Calculated properties

| Compound | Symmetry | System | Theory | Remark | Result | expt. |
|---|---|---|---|---|---|---|
| intermetallic ZrNiCuGa | F4̄3m | - | r2SCAN | metallic, and in good metals electrons carry most of the heat | Pugh's ductility index (B/G) 3.39; P-wave velocity V_P 5.14 km/s; shear wave velocity 2.36 km/s; average elastic wave velocity v_m 2.66 km/s; Debye temperature (Θ_D) 327 K; κ_L,min 0.93 W/(m K) | - |
| BaNiGe | Pnma | - | r2SCAN | - | (1/ρ)(dρ/dT) at 300 K 0.35 % per K; electrical resistivity at 77 K 25 μΩ·cm; lowest 8 nm nanowire resistivity among the three axes at 300 K 100 μΩ·cm; current-weighted carrier mean free path ℓ (300 K) 3.7 nm; Drude lifetime τ_D at T = 300 K 11 fs; electronic contribution to the thermal conductivity at 300 K (Wiedemann–Franz law) 5.7 W/(m K) | - |
| nickel chromium oxide NiCrO₄ | C2/m | - | r2SCAN+U | - | magnetization 0.33 T | - |
| niobium chromium phosphide NbCrP | Pnma | - | r2SCAN | - | net spin moment 0.62 μ_B/atom | - |
| B1 ThAs(111) surface | - | top layer half a plane of Th, then As | r2SCAN+rVV10 | - | surface relaxation Δz of the outer Th atoms (relative to the slab center, outward positive) -0.38 Å | - |
| Ba2ZnBiSb | Cmc21 | - | HSE06 + spin-orbit coupling | - | relaxation-time-normalized electrical conductivity of the undoped crystal parallel to the c axis at 300 K 0.0042 ×10¹⁸ per Ω m s; relaxation-time-normalized electrical conductivity of the undoped crystal parallel to the c axis at 600 K 0.13 ×10¹⁸ per Ω m s; relaxation-time-normalized electrical conductivity of the undoped crystal parallel to the c axis at 900 K 0.50 ×10¹⁸ per Ω m s | - |
| potassium aluminum fluoride K₃AlF₆ | R3̄ | - | DSH | - | calculated band gap 13.08 eV | - |
| B27 TiSi | - | - | r2SCAN | - | line resistivity at 8 nm linewidth and 300 K (square cross-section, r2SCAN with any spin-orbit coupling correction) 55.3 μΩ·cm; electron Drude lifetime τ_D at T = 300 K from r2SCAN, with spin–orbit correction if any 38.9 fs; phonon-limited resistivity at 77 K from the Ziman formula (r2SCAN, including any spin-orbit correction) 1.56 μΩ·cm; r²SCAN intraband plasma frequency with spin-orbit coupling correction, if any 2.46 eV; relative increase in electron-phonon resistivity with temperature at 300 K in r²SCAN (spin-orbit correction included, if any) 0.421 % per K; resistivity along the most resistive direction divided by that along the least resistive (r²SCAN, any spin-orbit correction included) 1.05 | - |
| chalcopyrite ZnSiN₂ | - | at 15 GPa | HSE06+BSE | - | BSE refractive index at 589 nm 2.240 | ZnSiN2 (Pna21): refractive index = 2.179 (film, at 676.4 nm, in the basal plane, TE min guided mode, assumed to be n_x) |
| yttrium boride YB₄ | P4/mbm | dilute oxygen at the boron position (OB) | r2SCAN | - | dissolution energy at saturation 4.82 eV; relaxation volume ΔV_rel 4.1 Å³ per solute atom | - |
| niobium molybdenum oxide Nb₂MoO₆ | C2/m | - | r2SCAN+U | - | elastic tensor component C46 17.9 GPa | - |
| intermetallic Gd₃Ni₈Sn₄ | P6₃mc | - | r2SCAN | - | magnetization 1.09 T; DOS spin polarization at E_F 8 % | - |